Computed values

r²SCAN gives BaAgF$_4$ (space group I4/mcm, #140) a cell volume of 424.1 Å³ and a number of formula units Z of 4.